We ran DFT-HSE06 on zinc palladium oxide (Zn2PdO3) (Immm) (carriers: electrons) (remark: or more) and found that its minimum vertical separation between the two lowest conduction bands near the CBM (HSE06) is 3 eV.